Ca2SnPF3 (space group R-3m) was studied in DFT-r2SCAN, where its net magnetic moment equals 0.00 μB per formula unit.
ScHfOsAl (space group F-43m) was studied in DFT-r2SCAN, where its total magnetic moment per formula unit equals 0.00 μB.
Within DFT-r2SCAN, La2IrSi3 (space group P6/mmm) is found to have a total magnetic moment per formula unit of 0.00 μB.
NaAs4O6I (space group P6/mmm) was studied in r²SCAN+rVV10, where its net moment per formula unit equals 0.00 μB.
Within DFT-HSE06, SrHfAs2 (space group R-3m) is found to have a total magnetic moment per formula unit of 0.00 μB.
Within PBEsol+SOC, Fe2Ni4MgHgN2 (space group I4/mmm) (remark: another spin order may be lower) is found to have a magnetic moment of 4.12 μB per formula unit.
Ni5Pd (space group P4/mmm) was studied in DFT-PBEsol (remark: another spin order may be lower), where its net magnetic moment equals 3.42 μB per formula unit.
BaAg2MnS4 (space group I222) was studied in WC, where its total magnetic moment per formula unit equals 3.08 μB.
Within DFT-r2SCAN, NbPO5 (space group C2221) is found to have a net moment of 0.00 μB/formula unit.
Within r²SCAN+D4, hercynite (iron(II) aluminate) (remark: in its own antiferromagnetic order) is found to have a net moment per formula unit of 0.00 μB.
CsLiNi12Sb2O18 (space group P1) was studied in r²SCAN+U, where its net moment per formula unit equals 4.00 μB.
KFe2Sb2 (space group I4/mmm) was studied in DFT-PBE (remark: another spin order may be lower), where its magnetic moment per formula unit equals 4.18 μB.
Within HISS, TbSBr (space group Pmmn) (remark: not the ground state) is found to have a net magnetisation of 6.0 μB per formula unit.
titanium monophosphide (space group I4_1md) was studied in DFT-HSE06, where its net magnetic moment equals 0.84 μB per formula unit.
Ba2TiVO6 (space group I4_1/amd) was studied in DFT-r2SCAN, where its magnetic moment equals 1.0 μB/formula unit.
Sr4V2TlO9 (space group Fmm2) was studied in DFT-r2SCAN (remark: another spin order may be lower), where its magnetic moment equals 1.46 μB per formula unit.